## NiPtRhCo (space group Pmmm, No. 47)
GGA-PBEsol results
conventional cell volume (4 atoms): 50.52 Å³

## Al4NiSc2Si3 (space group P-3m1, No. 164)
r²SCAN results
cell volume: 178.5 Å³
number of formula units Z: 1
volume per atom: 17.85 Å³